DFT-HSE06 gives LuZrFeGe2 [C2/m] a ΔH_f of -0.45 eV per atom. r²SCAN+rVV10 predicts that EuInCl3 [Cmcm] has a ΔH_f of -2.05 eV per atom. DFT-r2SCAN gives Sc4Sb2PS [P2/m] a ΔH_f of -1.48 eV per atom. DFT (LDA) gives beryllonite (NaBePO4) [P2_1/c] a ΔH_f of -2.77 eV per atom.